Within r²SCAN+SOC, ScTe (scandium monotelluride) [P4/nmm] is found to have an enthalpy of formation of -1.29 eV/atom.
CoNb2Se6 [C2/m] was studied in r²SCAN+rVV10, where its enthalpy of formation equals -0.73 eV/atom.
Within r2SCAN, FePSe [Pmn21] is found to have an enthalpy of formation of -0.31 eV/atom.
TaNi14In [P4/mmm] was studied in r2SCAN, where its enthalpy of formation equals -0.06 eV/atom.
NiAg2Cu3 [P2/m] was studied in SevenNet-l3i5 (machine-learned potential), where its enthalpy of formation equals 0.12 eV/atom.
Within r2SCAN, rhombohedral silver antimony telluride is found to have an enthalpy of formation of -0.10 eV/atom. In the lab, AgSbTe2 (Fm-3m) shows a formation enthalpy of -44.5 kJ/mol, or -0.115 eV/atom (298 K, EMF).
Within PET-OMat-S (machine-learned potential), Ga3B5In4P8As4 [C2] is found to have an enthalpy of formation of -0.06 eV/atom.
Within HSE06, TiCrIr6 [P4/mmm] is found to have an enthalpy of formation of -0.49 eV/atom.
Within r2SCAN, VMo2O6 [P42/mnm] is found to have an enthalpy of formation of -2.27 eV/atom.
ScCu2Ga2 [P4/nmm] was studied in r2SCAN, where its enthalpy of formation equals -0.37 eV/atom.
ordered CsBeAs0.5P0.5 [Cm] was studied in r²SCAN+rVV10, where its enthalpy of formation equals -0.60 eV/atom.
NiIrF6 [R-3] was studied in r²SCAN+U, where its enthalpy of formation equals -1.92 eV/atom.
Within r2SCAN, ZrTiCS [P-6m2] is found to have an enthalpy of formation of -1.45 eV/atom.
Cr2V4Se9 [C2/c] was studied in r2SCAN, where its enthalpy of formation equals -0.91 eV/atom.
Within r2SCAN, Hf3As2 [Pnma] is found to have an enthalpy of formation of -1.02 eV/atom.
Within r2SCAN, CoNi2Al4 [R-3m] is found to have an enthalpy of formation of -0.61 eV/atom.
SnPt2Se6 [C2/m] was studied in rVV10, where its enthalpy of formation equals -0.35 eV/atom.
Ca2Au7Zn12 [P-3] was studied in r2SCAN, where its enthalpy of formation equals -0.34 eV/atom.
Sc3ThTiCN4 [C2/m] was studied in r2SCAN, where its enthalpy of formation equals -1.69 eV/atom.
Within MS-PBEl, Cd3PClI2 [Pm] is found to have an enthalpy of formation of -0.52 eV/atom.
Ca2Au3In5 [Cmc21] was studied in r2SCAN, where its enthalpy of formation equals -0.58 eV/atom.
CsNdCuTe3 [Cmcm] was studied in r²SCAN+rVV10, where its enthalpy of formation equals -1.09 eV/atom.
Within r²SCAN+rVV10, a statistically disordered mixed crystal of Hf0.15W0.85Se2 [P63/mmc] is found to have an enthalpy of formation of -0.68 eV/atom.
Within vdW-DF-cx, YTiIr2 [P4/mmm] is found to have an enthalpy of formation of -0.83 eV/atom.